Computed values

At the r2SCAN level, neutral V_{Ca} in Ca8Al3 intermetallic (P-1) (Ca-rich chemical potentials, position 2i, (x, y, z) = (0.27, 0.15, 0.8)) shows an E_f (unrelaxed) of 1.30 eV.

At the r2SCAN level, neutral V_{Co} in cobalt boride CoB (Pnma) (Co-rich chemical potentials) shows an E_f (unrelaxed) of 1.69 eV and a change in total magnetic moment of 0.0 μB.

At the r²SCAN+rVV10 level, neutral V_{S} in Te2SO7 (Pmn21) (S-rich chemical potentials) shows an E_f (unrelaxed) of 14.63 eV and a change in total magnetic moment of 2 μB.

According to r2SCAN, a neutral Sr vacancy in SrPdF4 (I4/mcm) (Sr-rich) has an E_f (unrelaxed) of 11.37 eV.

At the r²SCAN+rVV10 level, neutral V_{Ag} in BeAg2SiTe4 (I-4) (under Ag-rich growth conditions, 2a site at x = 0, y = 0, z = 0) shows an E_f (unrelaxed) of 0.76 eV.

At the r2SCAN level, a neutral Ca vacancy in Ca3Al2Ge2 (Immm) (site 4j at 0.5 0 0.19, Ca-rich) shows an E_f (unrelaxed) of 2.61 eV.

At the r2SCAN level, neutral V_{Rb} in Rb2Se2O7 (C2/c) (Rb-rich chemical potentials) shows an E_f (unrelaxed) of 6.66 eV and a change in total magnetic moment of 1 μB.

At the r2SCAN level, neutral V_{O} in yttrium bismuth oxide YBiO4 (C2/c) (8f site at (0.18, 0.28, 0.67), O-rich conditions) shows an E_f (unrelaxed) of 2.47 eV and a change in total magnetic moment of 0.0 μB.

According to r2SCAN, neutral V_{Bi} in Ti2Bi2Sr2OF2 (I4/mmm) (Bi-rich chemical potentials) has an E_f (unrelaxed) of 2.54 eV and a change in total magnetic moment of 0.1 μB.

According to r2SCAN, a neutral N vacancy in MgCN2 (R-3m) (N-rich) has an E_f (unrelaxed) of 4.85 eV and a change in total magnetic moment of 1 μB.

According to r2SCAN, a neutral La vacancy in SrCa2LaPt (P4/mmm) (La-rich) has an E_f (unrelaxed) of 2.37 eV.

At the r2SCAN level, neutral V_{Ca} in calcium aluminum oxide CaAl2O4 (P21/m) (Ca-rich chemical potentials) shows an E_f (unrelaxed) of 11.23 eV.